## ScC3Bi4 in P4/mmm
r2SCAN+rVV10 results
density: 7.22 g/cm³
energy above competing phases: 800 meV/atom
cohesive energy: 4.11 eV/atom
states at Fermi level: 0.57 per eV per atom

## (112)-oriented Sn₄Pd₁₅Fe surface in P4/mmm
r²SCAN results
surface energy: 1.50 J/m²

## Pt₂SrSi in P6₂22
r²SCAN results
absorption of a small sphere in water (400 to 700 nm): 17 μm²/μm³
absorption of a small sphere in water (700 to 1350 nm): 7.5 μm²/μm³

## Sc2MgIr3 in Cmmm
r²SCAN results
resistivity times mean free path along worst axis: 12.5 ×10⁻¹⁶ Ω m²

## CuAgAs₂Se₄ in Fmm2
r2SCAN+rVV10 results
nearest neighbours (Cu–Se): 2.43 Å
nearest neighbours (As–Se): 2.54 Å
nearest neighbours (Ag–Se): 2.69 Å

## AgSbS in C2/m, pressurized to 6 GPa
PET-MAD-S 1.6+D3(BJ) (machine-learned potential) results
volume: 20.9 Å³ per atom

## Sn₂Cu₃Pd₄ in C2/m
HISS results
density of states within about 0.2 eV of the Fermi level: 0.206 states/eV per atom

## TlAgMoO5 in C2/c
r²SCAN results
electron density of states mass: 1.7 m_e
effective density of conduction states at 300 K: 5.4e+19 per cm³
distance to the next conduction band: 1.39 eV
hole mass: 6.0 m_e
hole density of states mass: 9.2 m_e
effective density of valence states at 300 K: 7e+20 per cm³

## Nb₃SbP₆O₂₄ in Pc
r²SCAN results
field gradient Vzz (Sb): -3.56 ×10²¹ V/m²
field gradient's asymmetry (Sb): 0.53
quadrupole coupling size (Sb): 46.7 MHz
highest NQR line (Sb): 13.3 MHz

## Pd₂B(101) on top of BaZnO₂(0001)
r2SCAN+rVV10 results
remark: this method failed a lab check: work of separation
work of separation: 2.13 J/m²

## Ru(0001) on top of NaI(100)
r2SCAN+rVV10 results
shortest distance across: 2.86 Å
interface dipole: 2.01 eV

## ordered LaCu₂Sn₁.₅Ge₀.₅ in P4̄m2
r²SCAN results
mean Bader basin volume (La): 23.0 Å³
mean Bader basin volume (Cu): 16.5 Å³
mean Bader basin volume (Sn): 24.5 Å³
mean Bader basin volume (Ge): 21.4 Å³

## ZnBeGe₂As₄ in I4̄, at T = 600 K
r²SCAN results
cubic forces at classical thermal displacements percent of harmonic: 22
four phonon percent of heat carrying phonons scattering: 14
tunnelling percent of conductivity: 1

## ordered SrPd₂As₁.₅P₀.₅ in P4̄m2
r²SCAN results
field gradient Vzz (Sr): -0.31 ×10²¹ V/m²
field gradient's asymmetry (Sr): 0.26
quadrupole coupling size (Sr): 2.26 MHz
highest NQR line (Sr): 0.374 MHz
field gradient Vzz (P): -4.67 ×10²¹ V/m²
field gradient's asymmetry (P): 0.00

## MnCu₂TlCl₈ in P1̄
r2SCAN+U+rVV10 results
volume: 23.9 Å³ per atom

## Cu9ZnAl2 in P4/mmm
r²SCAN results
volume: 12.0 Å³ per atom